Simulation summary

With rev-vdW-DF2, we obtain for Al5In3Se8 (space group Cm) a conventional cell volume of 857.5 Å³ and a number of formula units Z of 2.